[r2SCAN meta-GGA] V₄WMo₅ (P4/mmm): ħω_p (intraband, unscreened) = 7.27 eV, minimum unscreened ħω_p over polarizations = 6.78 eV, lowest-energy plasmon = 11.11 eV, negative of the ratio of the real to the imaginary part of the permittivity at 633 nm = 0.06, percentage of solar radiation absorbed by an opaque slab = 34 %, T_vis of a 10 nm film = 15 %
[r2SCAN meta-GGA] Sc₂ZnGe₂ (P4/mbm): ħω_p (intraband, unscreened) = 3.12 eV, minimum unscreened ħω_p over polarizations = 3.06 eV, lowest-energy plasmon = 15.91 eV, percentage of solar radiation absorbed by an opaque slab = 49 %, T_vis of a 10 nm film = 22 %, width of the hyperbolic frequency range = 0.00 eV
[r2SCAN meta-GGA] Sr₄AgAu₃ (Pmm2): ħω_p (intraband, unscreened) = 4.14 eV, minimum unscreened ħω_p over polarizations = 3.43 eV, lowest-energy plasmon = 7.33 eV, negative of the ratio of the real to the imaginary part of the permittivity at 633 nm = 0.71, percentage of solar radiation absorbed by an opaque slab = 41 %, T_vis of a 10 nm film = 52 %
[r2SCAN meta-GGA] La3IrAl3Ge2 (P-62m): ħω_p (intraband, unscreened) = 2.45 eV, minimum unscreened ħω_p over polarizations = 2.18 eV, lowest-energy plasmon = 0.56 eV, width of the transparent region above the plasmon frequency = 0.10 eV, percentage of solar radiation absorbed by an opaque slab = 50 %, T_vis of a 10 nm film = 19 %
[r2SCAN meta-GGA] Hf₂Sn (Pnma): ħω_p (intraband, unscreened) = 2.24 eV, minimum unscreened ħω_p over polarizations = 2.00 eV, lowest-energy plasmon = 17.29 eV, percentage of solar radiation absorbed by an opaque slab = 45 %, T_vis of a 10 nm film = 21 %, width of the hyperbolic frequency range = 0.00 eV
[r2SCAN meta-GGA] Mg₈PdIn₂ (Immm): ħω_p (intraband, unscreened) = 5.54 eV, minimum unscreened ħω_p over polarizations = 5.32 eV, lowest-energy plasmon = 11.37 eV, negative of the ratio of the real to the imaginary part of the permittivity at 633 nm = 0.68, percentage of solar radiation absorbed by an opaque slab = 27 %, T_vis of a 10 nm film = 14 %
[r2SCAN meta-GGA] YPdAgAu (F-43m): ħω_p (intraband, unscreened) = 5.97 eV, lowest-energy plasmon = 11.30 eV, negative of the ratio of the real to the imaginary part of the permittivity at 633 nm = 2.8, percentage of solar radiation absorbed by an opaque slab = 28 %, T_vis of a 10 nm film = 62 %, mean ε2 over 800–2500 nm (interband only, no Drude term) = 49
[r2SCAN meta-GGA] PdAu₅Zn₂ (Pbam): ħω_p (intraband, unscreened) = 5.50 eV, minimum unscreened ħω_p over polarizations = 5.17 eV, negative of the ratio of the real to the imaginary part of the permittivity at 633 nm = 0.80, percentage of solar radiation absorbed by an opaque slab = 30 %, T_vis of a 10 nm film = 32 %, width of the hyperbolic frequency range = 0.00 eV
[r2SCAN meta-GGA] PrZn₁₁ (I4₁/amd): ħω_p (intraband, unscreened) = 3.88 eV, minimum unscreened ħω_p over polarizations = 3.69 eV, lowest-energy plasmon = 12.36 eV, percentage of solar radiation absorbed by an opaque slab = 34 %, T_vis of a 10 nm film = 8 %, width of the hyperbolic frequency range = 0.00 eV
[r2SCAN meta-GGA] Cu₂Au₇Al₂ (C2/m): ħω_p (intraband, unscreened) = 6.23 eV, minimum unscreened ħω_p over polarizations = 5.53 eV, negative of the ratio of the real to the imaginary part of the permittivity at 633 nm = 1.4, percentage of solar radiation absorbed by an opaque slab = 26 %, T_vis of a 10 nm film = 39 %, width of the hyperbolic frequency range = 0.00 eV
[r2SCAN meta-GGA] Sc4Pd3 (R-3m): ħω_p (intraband, unscreened) = 3.68 eV, minimum unscreened ħω_p over polarizations = 3.53 eV, lowest-energy plasmon = 11.19 eV, negative of the ratio of the real to the imaginary part of the permittivity at 633 nm = 0.41, percentage of solar radiation absorbed by an opaque slab = 44 %, T_vis of a 10 nm film = 46 %
[r2SCAN meta-GGA] La₃Pt₂B₂N₃ (I4/mmm): ħω_p (intraband, unscreened) = 3.68 eV, minimum unscreened ħω_p over polarizations = 2.79 eV, lowest-energy plasmon = 11.72 eV, percentage of solar radiation absorbed by an opaque slab = 60 %, T_vis of a 10 nm film = 57 %, width of the hyperbolic frequency range = 0.00 eV
[r2SCAN meta-GGA] Ta₆NbW₅ (Immm): ħω_p (intraband, unscreened) = 7.11 eV, minimum unscreened ħω_p over polarizations = 6.78 eV, lowest-energy plasmon = 23.77 eV, negative of the ratio of the real to the imaginary part of the permittivity at 633 nm = 0.19, percentage of solar radiation absorbed by an opaque slab = 35 %, T_vis of a 10 nm film = 28 %
[r2SCAN meta-GGA] FeNi₃B₂ (Fmm2): ħω_p (intraband, unscreened) = 4.14 eV, minimum unscreened ħω_p over polarizations = 3.94 eV, lowest-energy plasmon = 23.34 eV, percentage of solar radiation absorbed by an opaque slab = 41 %, T_vis of a 10 nm film = 21 %, width of the hyperbolic frequency range = 0.00 eV
[r2SCAN meta-GGA] Ca₂Rh₄AuSb₃ (P4̄m2): ħω_p (intraband, unscreened) = 3.68 eV, minimum unscreened ħω_p over polarizations = 3.35 eV, lowest-energy plasmon = 13.77 eV, negative of the ratio of the real to the imaginary part of the permittivity at 633 nm = 0.23, percentage of solar radiation absorbed by an opaque slab = 42 %, T_vis of a 10 nm film = 33 %
[r2SCAN meta-GGA] SrCaPd₂Ga₂ (P3̄m1): ħω_p (intraband, unscreened) = 5.56 eV, minimum unscreened ħω_p over polarizations = 3.34 eV, lowest-energy plasmon = 11.31 eV, negative of the ratio of the real to the imaginary part of the permittivity at 633 nm = 1.9, percentage of solar radiation absorbed by an opaque slab = 30 %
[r2SCAN meta-GGA] Ba₂Au₂Al₆Si₃ (I4mm): ħω_p (intraband, unscreened) = 3.13 eV, minimum unscreened ħω_p over polarizations = 1.79 eV, lowest-energy plasmon = 13.01 eV, percentage of solar radiation absorbed by an opaque slab = 42 %, T_vis of a 10 nm film = 19 %, width of the hyperbolic frequency range = 0.00 eV
[r2SCAN meta-GGA] AgZn₄ (Immm): ħω_p (intraband, unscreened) = 8.73 eV, minimum unscreened ħω_p over polarizations = 7.53 eV, lowest-energy plasmon = 10.92 eV, negative of the ratio of the real to the imaginary part of the permittivity at 633 nm = 1.7, percentage of solar radiation absorbed by an opaque slab = 16 %, T_vis of a 10 nm film = 19 %
[r2SCAN meta-GGA] Mg₅Hf (P4/mmm): ħω_p (intraband, unscreened) = 5.00 eV, minimum unscreened ħω_p over polarizations = 3.91 eV, lowest-energy plasmon = 12.18 eV, negative of the ratio of the real to the imaginary part of the permittivity at 633 nm = 1.1, percentage of solar radiation absorbed by an opaque slab = 23 %, T_vis of a 10 nm film = 16 %
[r2SCAN meta-GGA] Sr₂RuZn₆ (P3̄m1): ħω_p (intraband, unscreened) = 3.30 eV, minimum unscreened ħω_p over polarizations = 3.23 eV, lowest-energy plasmon = 11.38 eV, negative of the ratio of the real to the imaginary part of the permittivity at 633 nm = 0.30, percentage of solar radiation absorbed by an opaque slab = 36 %, T_vis of a 10 nm film = 24 %
[r2SCAN meta-GGA] ScZr2In (I4/mmm): ħω_p (intraband, unscreened) = 3.36 eV, minimum unscreened ħω_p over polarizations = 2.19 eV, lowest-energy plasmon = 15.03 eV, negative of the ratio of the real to the imaginary part of the permittivity at 633 nm = 0.11, percentage of solar radiation absorbed by an opaque slab = 41 %, T_vis of a 10 nm film = 22 %
[r2SCAN meta-GGA] LaNi2Ga2 (I4/mmm): ħω_p (intraband, unscreened) = 5.22 eV, minimum unscreened ħω_p over polarizations = 3.53 eV, lowest-energy plasmon = 13.43 eV, negative of the ratio of the real to the imaginary part of the permittivity at 633 nm = 0.49, percentage of solar radiation absorbed by an opaque slab = 37 %, T_vis of a 10 nm film = 33 %
[r2SCAN meta-GGA] Co₂Ga₃ (P3̄m1): ħω_p (intraband, unscreened) = 4.76 eV, minimum unscreened ħω_p over polarizations = 4.12 eV, lowest-energy plasmon = 16.19 eV, percentage of solar radiation absorbed by an opaque slab = 47 %, T_vis of a 10 nm film = 39 %, width of the hyperbolic frequency range = 0.00 eV
[r2SCAN meta-GGA] LaYCuSi₃ (Fmmm): ħω_p (intraband, unscreened) = 2.74 eV, minimum unscreened ħω_p over polarizations = 2.55 eV, lowest-energy plasmon = 14.78 eV, percentage of solar radiation absorbed by an opaque slab = 50 %, T_vis of a 10 nm film = 27 %, width of the hyperbolic frequency range = 0.00 eV
[r2SCAN+rVV10] CuMg₂GeSe₄ (I4̄2m): ħω_p (intraband, unscreened) = 2.06 eV, minimum unscreened ħω_p over polarizations = 0.91 eV, lowest-energy plasmon = 0.76 eV, interband threshold energy Eib = 0.99 eV, width of the transparent region above the plasmon frequency = 0.23 eV, percentage of solar radiation absorbed by an opaque slab = 76 %
[r2SCAN meta-GGA] Sr₂HfPt₄Ga₃ (P4̄m2): ħω_p (intraband, unscreened) = 3.13 eV, minimum unscreened ħω_p over polarizations = 1.49 eV, lowest-energy plasmon = 13.23 eV, negative of the ratio of the real to the imaginary part of the permittivity at 633 nm = 0.53, percentage of solar radiation absorbed by an opaque slab = 42 %, T_vis of a 10 nm film = 38 %
[r2SCAN meta-GGA] Ti₂MnFeIr₂Al₂ (P4̄m2): ħω_p (intraband, unscreened) = 3.01 eV, minimum unscreened ħω_p over polarizations = 2.84 eV, lowest-energy plasmon = 19.10 eV, percentage of solar radiation absorbed by an opaque slab = 50 %, T_vis of a 10 nm film = 25 %, width of the hyperbolic frequency range = 0.00 eV
[r2SCAN meta-GGA] FeIrAl₂ (Fm3̄m): ħω_p (intraband, unscreened) = 3.99 eV, lowest-energy plasmon = 22.83 eV, negative of the ratio of the real to the imaginary part of the permittivity at 633 nm = 0.08, percentage of solar radiation absorbed by an opaque slab = 44 %, T_vis of a 10 nm film = 30 %, mean ε2 over 800–2500 nm (interband only, no Drude term) = 29
[r2SCAN meta-GGA] Ba2W2N5 (C2/m): ħω_p (intraband, unscreened) = 1.65 eV, minimum unscreened ħω_p over polarizations = 0.20 eV, lowest-energy plasmon = 0.97 eV, interband threshold energy Eib = 0.97 eV, width of the transparent region above the plasmon frequency = 0.00 eV, percentage of solar radiation absorbed by an opaque slab = 73 %
[r2SCAN meta-GGA] La₂Ni₄InAl (P3̄m1): ħω_p (intraband, unscreened) = 4.28 eV, minimum unscreened ħω_p over polarizations = 3.23 eV, lowest-energy plasmon = 12.31 eV, negative of the ratio of the real to the imaginary part of the permittivity at 633 nm = 0.22, percentage of solar radiation absorbed by an opaque slab = 41 %, T_vis of a 10 nm film = 30 %
[r2SCAN meta-GGA] ScGaGe (Cmcm): ħω_p (intraband, unscreened) = 5.46 eV, minimum unscreened ħω_p over polarizations = 4.40 eV, lowest-energy plasmon = 15.89 eV, negative of the ratio of the real to the imaginary part of the permittivity at 633 nm = 0.12, percentage of solar radiation absorbed by an opaque slab = 35 %, T_vis of a 10 nm film = 21 %
[r2SCAN meta-GGA] WPd₄Ag (Pmmm): ħω_p (intraband, unscreened) = 5.28 eV, minimum unscreened ħω_p over polarizations = 4.03 eV, lowest-energy plasmon = 9.03 eV, negative of the ratio of the real to the imaginary part of the permittivity at 633 nm = 0.17, percentage of solar radiation absorbed by an opaque slab = 34 %, T_vis of a 10 nm film = 15 %